Computed values

[PET-OMat-S (machine-learned potential)] Pt2GeSi in P21/m: cell volume = 128.8 Å³, number of atoms in the cell = 8
[revTPSS] MgAg5 in Cmmm: cell volume = 202.4 Å³, number of formula units Z = 2
[DFT (r2SCAN)] β-Na2U2O7: cell volume (44 atoms) = 641.5 Å³
[DFT (r2SCAN)] Mg4TiRh5 in P4/mmm: cell volume = 147.2 Å³, number of formula units Z = 1
[r²SCAN0] Cd2SiO4 in Fddd: cell volume = 689.4 Å³, number of formula units Z = 8, volume per atom = 12.31 Å³
[DFT (PBEsol)] Cu3InFe2S6 in C2 (remark: not the ground state): cell volume = 437.3 Å³, number of atoms in the cell = 24, volume per atom = 18.22 Å³
[HISS] L12 TiPd3: cell volume = 58.37 Å³, number of atoms in the cell = 4
[r²SCAN+U] LiFe2O3 in P-1: cell volume (Z = 2) = 114.0 Å³
[DFT (r2SCAN)] rock-salt TiC in Fm-3m: cell volume (Z = 4) = 81.35 Å³
[DFT (PBEsol)] CoCu8 in I4/mmm: cell volume (18 atoms) = 201.6 Å³, volume per atom = 11.20 Å³
[DFT (r2SCAN)] SrPd3O6 in Cmmm: cell volume = 242.4 Å³, number of formula units Z = 2
[DFT (r2SCAN)] CsBaP in P4/nmm: cell volume (6 atoms) = 258.3 Å³
[PET-MAD-S 1.6 (machine-learned potential)] NaSnIBr2 in P4/mmm: cell volume (5 atoms) = 205.0 Å³
[DFT-LDA] CrAlCl6 in R3: cell volume (hexagonal axes, 24 atoms) = 479.2 Å³, volume per atom = 19.96 Å³
[r²SCAN+rVV10] Cd2Zn5Cl12 in P1: cell volume = 467.8 Å³, number of atoms in the cell = 19
[optB88-vdW] Ba2PtAgN in P4/mmm: cell volume (5 atoms) = 128.8 Å³
[r²SCAN+D3(BJ)-ATM] MgHfF6 in C2/m: cell volume = 238.4 Å³, number of atoms in the cell = 16, volume per atom = 14.90 Å³
[PET-OMAD-S (machine-learned potential)] Zr3SnO8 in R-3: cell volume (hexagonal axes, Z = 3) = 411.9 Å³
[DFT (r2SCAN)] Y3ScGeBiS2 in Pm: cell volume = 192.4 Å³, number of formula units Z = 1
[optB88-vdW] HgInGaTe4 in Ama2: cell volume = 981.2 Å³, number of formula units Z = 4
[r²SCAN+U] K3WO5 in Pnma: cell volume = 711.7 Å³, number of formula units Z = 4, volume per atom = 19.77 Å³
[OFR2] Mg2RuIn2Ga in C2/m: cell volume = 229.6 Å³, number of formula units Z = 2
[DFT (PBE)] CsCl-type TiCo: cell volume (Z = 1) = 26.49 Å³
[MACE-MPA-0 (machine-learned potential)] SrIr2 in Fd-3m: cell volume = 465.0 Å³, number of formula units Z = 8, volume per atom = 19.38 Å³
[DFT (r2SCAN)] SnSiGe2Se8 in C2: cell volume = 694.4 Å³, number of formula units Z = 2, volume per atom = 28.93 Å³
[DFT (PBEsol)] YTaO4 in P-4m2: cell volume (Z = 1) = 67.47 Å³
[HSE06+D3] InBr2 in C2/m: cell volume = 444.4 Å³, number of formula units Z = 4
[DFT (r2SCAN)] Li4Sn2S5O in Cm: cell volume (24 atoms) = 478.1 Å³
[r²SCAN+rVV10] C7H8Te in P21: cell volume (32 atoms) = 361.8 Å³
[DFT (PBE)] In4Si3O12 in I-43d: cell volume = 981.0 Å³, number of formula units Z = 4
[MS2] ZnAu3 in Pm-3m: cell volume = 65.31 Å³, number of atoms in the cell = 4
[BLYP] wurtzite AgI: cell volume = 158.6 Å³, number of atoms in the cell = 4